Formula, Symmetry, Method, Result
1T-SSeSn, -, LDA, unit cell volume (Z = 1) 68.98 Å³; volume per atom 22.99 Å³
B4Ta3V, Pmm2, MACE-MPA-0 (machine-learned potential), cell volume (Z = 1) 86.79 Å³
Ag2Ir5, I4/mmm, PET-MAD-S 1.6 (machine-learned potential), volume of the conventional unit cell (14 atoms) 211.2 Å³
Al2AsGa3N4, Cm, r2SCAN, cell volume 253.7 Å³; number of formula units Z 2
AgO2PS2Zn, C2, HSE06, cell volume V 256.5 Å³; number of formula units Z 2
PtPb, P63/mmc, r2SCAN, conventional cell volume (4 atoms) 89.28 Å³
CoLiPbZr, P42/mmc, r²SCAN+rVV10, volume of the unit cell (Z = 2) 131.1 Å³
full-Heusler NbFe2Al, Fm-3m, vdW-DF, cell volume (16 atoms) 214.1 Å³; volume per atom 13.38 Å³